Computed values

Crystal; Space group; Case; measured; Theory; Remark; Result
HgCl2; Pnma; lattice parameters and atomic positions from r2SCAN+rVV10; band gap = 4.4 eV; CAM-B3LYP; -; computed band gap 7.11 eV
NiAl (110) in contact with Al-terminated Ti2AlC (0001); -; -; -; r²SCAN+rVV10; -; "work of separation 2.85 J/m²; work of adhesion (at most twice the metal's surface energy) 2.85 J/m²; contact angle 64.8 degrees; spacing 2.08 Å"
MgSi2O5; Ima2; -; -; r2SCAN; -; energy of formation -3.00 eV/atom
Ca2Mg3Rh; R-3m; -; -; r2SCAN; -; volume 23.8 Å³/atom
LaIr2As2; P4/nmm; -; -; r2SCAN; -; "absorption of a small sphere in water (400 to 700 nm) 14 μm²/μm³; absorption of a small sphere in water (700 to 1350 nm) 6.1 μm²/μm³"
CuSnSeF; P4/nmm; conduction-band electrons; -; r²SCAN+SOC; The undoped crystal's own electrons and holes change the coefficient by 10 μV/K or more up to 10¹⁸ per cm³ at 600 K and up to 10¹⁹ at 900 K, and the second set's often at heavier doping and lower temperature too. Those values hang on the gap, and on giving electrons and holes the same relaxation time. r2SCAN usually makes a gap too narrow. HSE06 gives these bands a gap of 1.23 eV; "highest power factor over relaxation time (300 K) 17 ×10¹⁰ W/(m K² s); highest power factor over relaxation time (600 K) 53 ×10¹⁰ W/(m K² s); highest power factor over relaxation time (900 K) 94 ×10¹⁰ W/(m K² s)"
HfIrPtZn; F-43m; -; -; r2SCAN; -; "unscreened plasma energy of free electrons 5.78 eV; lowest plasmon 15.15 eV; plasmonic quality −ε1/ε2 at 633 nm 0.36; sunlight absorbed by an opaque piece 41 %; daylight through a 10 nm film 43 %; mean interband ε2 from 800 to 2500 nm 33"
BaCuSn2; Cmmm; -; -; r2SCAN; -; volume 27.7 Å³/atom
wurtzite ZnO; P63mc; F on O's site next to Li on Zn's site; -; HSE06; shallow levels aren't counted; only stable charge 0 e
Pt9ZnGa2; P4/mmm; -; -; r2SCAN; -; "shear modulus 81.1 GPa; Young's modulus 219 GPa; Poisson ratio 0.35; density 18.2 g/cm³; hydrostatic bulk modulus 239 GPa; universal anisotropy index 0.38"
monolayer BiOBr on Pt(111); -; -; -; r²SCAN+rVV10 with HSE06 band edges; this method failed a lab check: a barrier's change between two contacts, against spectra; hole barrier 2.95 eV
Tl2C2O4; P21/c; -; -; r²SCAN+rVV10; -; "vibrational free energy (50 K) 89 meV/atom; vibrational free energy (100 K) 84 meV/atom; vibrational free energy (200 K) 66 meV/atom; vibrational free energy (298 K) 40 meV/atom; vibrational free energy (600 K) -70 meV/atom; vibrational free energy (1000 K) -266 meV/atom"
Cu73La27 glass; -; -; -; r2SCAN; a learned potential made the glass; "density 7.477 g/cm³; mean coordination 11.2; mean bond length 2.905 Å; formation energy -0.0941 eV/atom"
V3AuC; Pm-3m; -; -; r2SCAN; metallic, and in good metals electrons carry most of the heat; "bulk over shear modulus 1.50; longitudinal sound speed 6.26 km/s; transverse sound speed 3.71 km/s; mean sound speed 4.11 km/s; Debye temperature 522 K; minimum lattice thermal conductivity 1.4 W/(m K)"
In2Te3; R-3c; (0001) face, slab thickness = 13.3 Å; -; TASK; -; density of states within about 0.2 eV of the Fermi level 0.326 states/eV per atom
Ca3ScAlSb4; R3c; no spin; -; r2SCAN; -; "density 4.25 g/cm³; cohesive energy 3.66 eV/atom"
wolframite InTaO4; -; Ta monovacancy (VTa); -; HSE06; -; "transition level above valence band (+3/+2) 0.71 eV; transition level below conduction band (+3/+2) 4.59 eV; transition level above valence band (0/-1) 2.22 eV; transition level below conduction band (0/-1) 3.08 eV; transition level above valence band (-1/-2) 2.73 eV; transition level below conduction band (-1/-2) 2.57 eV"
Eu2BiNbO6; C2/m; -; -; r2SCAN; -; "other spins edge below the valence band top 2.33 eV; other spins edge above the conduction band bottom 0.04 eV"
TiPt3Li2; Cmmm; in the TiPt3Au2 lattice; -; rev-vdW-DF2; -; density of states within about 0.2 eV of the Fermi level 0.466 states/eV per atom
Cs3CuGe4; Pmmn; -; -; PBEsol; -; volume 34.1 Å³/atom
Hf3FeNi12; P4/mmm; -; -; r2SCAN; -; volume 12.2 Å³/atom
K2Zn3Te4; Ibam; -; -; an optimally tuned hybrid (PBE-based, with a spin-orbit correction); -; computed excess of the least direct gap over the band gap, by the optimally tuned hybrid 0.00 eV
BaAg5; F-43m; -; -; r2SCAN; -; energy of formation -0.10 eV/atom
Ga4AlSb5; R3m; -; -; PET-MAD-S 1.6+D3(BJ) (machine-learned potential); -; volume 28.5 Å³/atom